1. ordered Ge0.5Si0.5O2 (space group P-42_1m, #113), +1.6% biaxial strain in the (100) plane: GGA-PBEsol volume 8.8 Å³ per atom
2. KSbN2 (space group Fd-3m): PET-OMAD-S (machine-learned potential) lowest optical phonon at the zone centre (negative if imaginary) -266.6 cm⁻¹
3. Hf2Pd9Ag (space group P4/mmm): r²SCAN interband ε2 (3 eV) 16, interband ε2 (5 eV) 7.7
4. Mg3InGaO6 (space group R3m): r²SCAN elastic constant (C11) 232 GPa, elastic constant (C12) 124 GPa, elastic constant (C13) 100 GPa, elastic constant (C33) 237 GPa, elastic constant (C44) 58.5 GPa, elastic constant (C14) -5.9 GPa
5. sarcopside-type Ni3(PO4)2 (space group P2_1/c, #14): r2SCAN+U rms displacement at 298 K (O, a) 0.081 Å, rms displacement at 298 K (O, b) 0.073 Å, rms displacement at 298 K (O, c) 0.079 Å
6. Sr2Ir3PtSb4 (space group P-4m2, #115): r²SCAN field gradient Vzz (Sr) 0.79 ×10²¹ V/m², field gradient's asymmetry (Sr) 0.95, quadrupole coupling size (Sr) 5.84 MHz, highest NQR line (Sr) 0.899 MHz
7. MnGeTeO6 (space group P312, #149): r2SCAN+U+rVV10 largest atomic moment 4.33 μB, magnetisation 0.00 T, lead of parallel spins over the best other order -5 meV per magnetic atom
8. Sr2CuF6 (space group Cmce, #64): r²SCAN bulk over shear modulus 2.33, longitudinal sound speed 5.13 km/s, transverse sound speed 2.68 km/s, mean sound speed 3.00 km/s, Debye temperature 363 K, minimum lattice thermal conductivity 0.96 W/(m K)
9. Mg2AuZn (space group Cmcm, #63): r²SCAN elastic constant (C11) 133 GPa, elastic constant (C12) 49.0 GPa, elastic constant (C13) 33.8 GPa, elastic constant (C22) 136 GPa, elastic constant (C23) 38.6 GPa, elastic constant (C33) 151 GPa
10. 2H-MoSeS (space group P63mc), S vacancy, in the growth that favours it most: r2SCAN+rVV10 with HSE06 band edges formation energy with Fermi level in mid gap 1.88 eV
11. pyrite-type MnTe2: r2SCANh (remark: in its own antiferromagnetic order) magnetic moment 0.00 μB per atom
12. Sc5SbTe4 (space group Immm): r2SCAN+rVV10 mean Bader basin volume (Sc) 12.5 Å³, mean Bader basin volume (Sb) 38.2 Å³, mean Bader basin volume (Te) 37.7 Å³
13. Zn3BeS4 (space group R3m): Boltzmann equation in r2SCAN ratio of the best direction's lattice thermal conductivity to the worst's at 300 K by the Boltzmann equation in r2SCAN 1.15, lattice thermal conductivity in its worst direction at 300 K by the Boltzmann equation in r2SCAN 16.82 W/(m K), mean width of the phonons, as a share of their frequency, in r2SCAN at 300 K 1.2 %, mean lattice thermal conductivity at 300 K by the Boltzmann equation in r2SCAN 18.48 W/(m K)
14. LiPbPuCl6 (space group P-31c, #163): r2SCAN+U energy above hull 35 meV/atom, density 4.42 g/cm³
15. Pb4PSbBr2 (space group P2/m): r²SCAN formation energy -0.49 eV per atom
16. CuMn2Br6 (space group Ibam, #72): r2SCAN+U+rVV10 mean Bader basin volume (Cu) 13.9 Å³, mean Bader basin volume (Mn) 14.8 Å³, mean Bader basin volume (Br) 37.4 Å³
17. ordered ZnTe0.2Se0.8 (space group I-4m2, #119), vanadium dopant on a Zn site, site 4e at 0 0 0.19: r2SCAN with HSE06 band edges zero phonon line (hole capture at charge 0) 1.06 eV, relaxation energy (hole capture at charge 0) 0.30 eV, mean phonon energy (hole capture at charge 0) 21 meV, lower bound on the Huang Rhys factor (hole capture at charge 0) 14.0, classical barrier to nonradiative capture (hole capture at charge 0) 0.50 eV, emission peak if radiative (hole capture at charge 0) 0.77 eV
18. a-SiO0.898N0.735: r2SCAN+rVV10 (remark: a learned potential made the glass) electronic dielectric constant 3.03, static dielectric constant 5.90
19. GeAsP (space group P2_1, #4), at 600 K: r2SCAN+rVV10 frequency below which heat is carried (50%) 41 cm-1, frequency below which heat is carried (90%) 95 cm-1
20. Y2CS (space group R3m, #160), -0.75% biaxial strain in the (11-20) plane: PET-OMAD-S (machine-learned potential) energy relative to the unstrained cell 1.472 meV/atom, mean in-plane stress, positive in tension -1.713 GPa
21. ordered Pt5Sn0.5Ge0.5 (space group P-1, #2): GGA-PBEsol volume 15.4 Å³ per atom
22. ordered KScTe0.5Se0.5S (space group Cm, #8): r²SCAN transverse speed of sound in a polycrystal 2.777 km/s, elastic Debye temperature 309.3 K
23. ThRhSn (space group P-62m, #189), wavelength: 633, thickness: 10: r²SCAN least plasma energy over polarisations 1.63 eV, ratio of the second-greatest to the greatest of the three principal plasma energies 0.56, reflectance at 633 nm 54 %, plasmonic quality −ε1/ε2 at 633 nm 0.00, lightness L* 76, redness a* 3
24. ordered MgSiAs1.5P0.5 (space group C2, #5), As on the P site (AsP), in the growth that favours it most: r2SCAN with HSE06 band edges formation energy with Fermi level in mid gap 0.01 eV
25. In2AsP (space group P4/nmm), 2 + 2 superlattice: MACE-MPA-0 (machine-learned potential) bulk modulus 71 GPa
26. Cs2Ce2PaS6 (space group C2/m): r2SCAN+rVV10 hole mass (along a) 9.3 m_e, hole mass (along b) 11 m_e
27. CuCoMnO4 (space group P4_122, #91): r2SCAN+U hole mass (in the ab plane) 3.3 m_e, hole mass (along c) 3.6 m_e
28. GaV4Te4Se4 (space group F-43m, #216): r²SCAN shear modulus 32.6 GPa, Young's modulus 80.9 GPa, Poisson ratio 0.24, density 5.88 g/cm³, hydrostatic bulk modulus 52.2 GPa, universal anisotropy index 0.22
29. HfVW2O10 (space group Cm, #8): PET-OMat-S (machine-learned potential) (remark: doubtful: the cell and its end members may not have kept one structure) energy of mixing from VWO5 and HfWO5 in the Cm structure -5.760 meV/atom
30. PtZn4Ag4 (space group Cm, #8): r2SCAN+D3(BJ)+SOC (remark: doubtful: the cells may differ in a second way, such as a distortion that only some of them made, so their differences needn't come from the stated change) density of states within about 0.4 eV of the Fermi level 0.270 states/eV per atom
31. CuMnF6 (space group P-1, #2): r2SCAN+SOC orbital moments (spins along [−0.43 0.59 1], Cu) 0.008 μB, orbital moments (spins along [−0.43 0.59 1], Mn) -0.019 μB, orbital moments (spins along [1 0.14 0.82], Cu) 0.082 μB, orbital moments (spins along [1 0.14 0.82], Mn) -0.019 μB
32. Pm-3m TaIr3(100) on F-43m TaRuSb(100): r2SCAN+rVV10 (remark: this method failed a lab check: work of separation) work of separation 4.02 J/m²